Calculated properties

V₂LuK₂RbO₈ in P-3m1, trigonal; r²SCAN shifted to the HSE06 gap; ordinary index no at 589 nm (E ⊥ c) 1.86; RI at 589 nm (along c) 1.93
AuGeP in C2; r²SCAN; elastic modulus c46 -13.2 GPa
GaInCu₂O₄ in P-3m1, trigonal, positive charge carriers (holes); r²SCAN+SOC (remark: The undoped crystal's own electrons and holes change the coefficient by 10 μV/K or more up to 10¹⁸ per cm³ at 600 K and up to 10¹⁹ at 900 K, and the second set's often at heavier doping and lower temperature too. Those values, of which some even have their sign reversed, hang on the gap, and on giving electrons and holes the same relaxation time. r2SCAN usually makes a gap too narrow. HSE06 gives these bands a gap of 1.86 eV); Seebeck coefficient (1e+18 cm⁻³ doping, 900 K) -188 μV K⁻¹; Seebeck coefficient (1e+19 cm⁻³ doping, 900 K) 406 μV K⁻¹; Seebeck coefficient (1e+20 cm⁻³ doping, 900 K) 484 μV K⁻¹; Seebeck coefficient (1e+21 cm⁻³ doping, 900 K) 287 μV K⁻¹
bcc Mo(100) on rhombohedral Y₆WO₁₂(01-12); r²SCAN+rVV10 with HSE06 band edges (remark: this method failed a lab check: a barrier's change between two metals on one substrate); n-type barrier height 0.631 eV; p-type barrier height 3.79 eV